Calculated properties

Calculations on the (001) surface of Fe3Se4S2 [Pm] (no spin) with DFT (r2SCAN) (remark: may be polar) yield a surface energy of 1.16 J/m². With DFT (r2SCAN), we obtain for RuAl6 [Cmcm] a calculated band gap of 0.00 eV.